Calculated properties

We ran r2SCAN+rVV10 on strontium acetylide in P4₂/mnm and found that its conventional cell volume is 121.8 Å³, its number of atoms in the cell is 6 and its volume per atom is 20.30 Å³.